Co3Pd3Pt2 (space group Cmmm, orthorhombic) | r2SCAN | Co 3d electron count per atom (filled states) 7.6 | centre of gravity of the occupied Co 3d states with respect to the Fermi energy -2.80 eV | Pd 4d electron count per atom (filled states) 9.3 | centre of gravity of the occupied Pd 4d states with respect to the Fermi energy -3.16 eV | Pt 5d electron count per atom (filled states) 9.0 | centre of gravity of the occupied Pt 5d states with respect to the Fermi energy -3.49 eV
RbCdInF6 (space group Imma, orthorhombic) | r2SCAN | In 5p electron count per atom (filled states) 0.5 | barycentre of the filled part of the In 5p band referenced to the valence band edge E_v -3.26 eV | F 2p electron count per atom (filled states) 5.7 | barycentre of the filled part of the F 2p band referenced to the valence band edge E_v -2.14 eV
Nb4MoSi3 (space group I4/mcm) | r2SCAN | Nb 4d electron count per atom (filled states) 4.4 | centre of gravity of the occupied Nb 4d states with respect to the Fermi energy -2.52 eV | Mo 4d electron count per atom (filled states) 5.3 | centre of gravity of the occupied Mo 4d states with respect to the Fermi energy -2.87 eV | Si 3p electron count per atom (filled states) 2.8 | centre of gravity of the occupied Si 3p states with respect to the Fermi energy -3.77 eV
RbC3O3N7 (space group Pca21, orthorhombic) | r2SCAN | N 2p electron count per atom (filled states) 3.1 | barycentre of the filled part of the N 2p band referenced to the valence band edge E_v -3.59 eV
NbPdAuZn (space group P4mm, tetragonal) | r2SCAN | Nb 4d electron count per atom (filled states) 4.3 | centre of gravity of the occupied Nb 4d states with respect to the Fermi energy -2.28 eV | Pd 4d electron count per atom (filled states) 9.3 | centre of gravity of the occupied Pd 4d states with respect to the Fermi energy -3.65 eV | Au 5d electron count per atom (filled states) 9.6 | centre of gravity of the occupied Au 5d states with respect to the Fermi energy -5.36 eV
SmDyNBrCl2 (space group C2/m, monoclinic) | r2SCAN+rVV10 | Br 4p electron count per atom (filled states) 5.4 | barycentre of the filled part of the Br 4p band referenced to the valence band edge E_v -2.37 eV | Cl 3p electron count per atom (filled states) 5.4 | barycentre of the filled part of the Cl 3p band referenced to the valence band edge E_v -3.71 eV
Ac2VN3 (space group C2/c) | r2SCAN | N 2p electron count per atom (filled states) 3.9 | centre of gravity of the occupied N 2p states with respect to the Fermi energy -3.99 eV
Ti2MnCo5B2 (space group P4/mbm, tetragonal) | r2SCAN | Ti 3d electron count per atom (filled states) 2.8 | centre of gravity of the occupied Ti 3d states with respect to the Fermi energy -2.62 eV | Mn 3d electron count per atom (filled states) 5.7 | centre of gravity of the occupied Mn 3d states with respect to the Fermi energy -2.56 eV | Co 3d electron count per atom (filled states) 7.8 | centre of gravity of the occupied Co 3d states with respect to the Fermi energy -2.44 eV
KCuMnCl5 (space group C2/c, monoclinic) | r2SCAN+U+rVV10 | K 3p electron count per atom (filled states) 6.0 | barycentre of the filled part of the K 3p band referenced to the valence band edge E_v -12.27 eV | Cu 3d electron count per atom (filled states) 9.4 | barycentre of the filled part of the Cu 3d band referenced to the valence band edge E_v -2.35 eV | Mn 3d electron count per atom (filled states) 5.2 | barycentre of the filled part of the Mn 3d band referenced to the valence band edge E_v -3.42 eV
Cd2TeS (space group P-4m2, tetragonal) | r2SCAN+rVV10 | S 3p electron count per atom (filled states) 5.2 | barycentre of the filled part of the S 3p band referenced to the valence band edge E_v -2.57 eV
Ca2La2MgTi3O12 (space group P1, triclinic) | r2SCAN | O 2p electron count per atom (filled states) 5.0 | barycentre of the filled part of the O 2p band referenced to the valence band edge E_v -1.94 eV
NbRh2 (space group Pnma) | r2SCAN | Nb 4d electron count per atom (filled states) 4.0 | centre of gravity of the occupied Nb 4d states with respect to the Fermi energy -3.16 eV | Rh 4d electron count per atom (filled states) 8.2 | centre of gravity of the occupied Rh 4d states with respect to the Fermi energy -3.05 eV
TlEuMo2O8 (space group P4/nnc) | r2SCAN | Tl 6s electron count per atom (filled states) 1.9 | barycentre of the filled part of the Tl 6s band referenced to the valence band edge E_v -2.52 eV | Tl 6p electron count per atom (filled states) 0.4 | barycentre of the filled part of the Tl 6p band referenced to the valence band edge E_v -2.66 eV | Eu 5d electron count per atom (filled states) 1.1 | barycentre of the filled part of the Eu 5d band referenced to the valence band edge E_v -3.23 eV
Sc2Cu3Zn (space group P63/mmc, hexagonal) | r2SCAN | Sc 3d electron count per atom (filled states) 2.0 | centre of gravity of the occupied Sc 3d states with respect to the Fermi energy -1.87 eV | Cu 3d electron count per atom (filled states) 9.7 | centre of gravity of the occupied Cu 3d states with respect to the Fermi energy -3.29 eV | Zn 3d electron count per atom (filled states) 9.9 | centre of gravity of the occupied Zn 3d states with respect to the Fermi energy -7.32 eV
Hf6FeIn2 (space group P-62m, hexagonal) | r2SCAN | Hf 5d electron count per atom (filled states) 3.0 | centre of gravity of the occupied Hf 5d states with respect to the Fermi energy -1.61 eV | Fe 3d electron count per atom (filled states) 6.8 | centre of gravity of the occupied Fe 3d states with respect to the Fermi energy -2.05 eV | In 5s electron count per atom (filled states) 1.1 | centre of gravity of the occupied In 5s states with respect to the Fermi energy -6.03 eV
In3SbO7 (space group Cmcm) | r2SCAN | In 5s electron count per atom (filled states) 0.6 | barycentre of the filled part of the In 5s band referenced to the valence band edge E_v -4.87 eV | In 5p electron count per atom (filled states) 0.7 | barycentre of the filled part of the In 5p band referenced to the valence band edge E_v -3.18 eV | Sb 5s electron count per atom (filled states) 0.7 | barycentre of the filled part of the Sb 5s band referenced to the valence band edge E_v -8.20 eV